Calculated properties

Zr3FeIr2 (No. 65) by r²SCAN -> Fe atomic magnetic moment μ(Fe) 2.03 μ_B
Ba12Pd6Au (No. 204) by r²SCAN -> Ba atomic magnetic moment μ(Ba) 0.04 μ_B
PbIn2NpCl8 (No. 10) by r2SCAN+rVV10 -> Np atomic magnetic moment μ(Np) 2.88 μ_B